{"formula": "tetragonal AgCdAsS4", "sg": "No. 82", "xc": "PBEsol", "volume of the conventional unit cell [Å³]": 340.3, "number of formula units Z": 2}